We ran r2SCAN+rVV10 on GeSb₂O₇ in P2₁/c, no. 14 and found that its magnetic moment is 0.00 μB per atom. When CeIClF in R3m, no. 160 is calculated with r2SCAN+rVV10, the energy above the ground-state hull is 3 meV per atom, the energy of cohesion is 4.95 eV per atom, the D_calc is 4.96 g/cc and the formation energy per atom including spin-orbit coupling is -2.946 eV per atom.